Calculated properties

## 4H-SiC (space group P6₃mc), nitrogen–nitrogen defect pair (N(C)–Nᵢ)
DFT (r2SCAN) results
remark: N_i can rearrange into a lower defect
binding energy (positive if they attract) (N_C(+1) + N_i(+1) → N_C–N_i(+2)): -0.26 eV
binding energy (positive if they attract) (N_C(+1) + N_i(0) → N_C–N_i(+1)): 0.24 eV
binding energy (positive if they attract) (N_C(+1) + N_i(-1) → N_C–N_i(0)): 1.51 eV

## CeSnOSe₂ (space group P4/nmm)
r2SCAN+rVV10 results
calculated band gap with spin-orbit coupling: 0.00 eV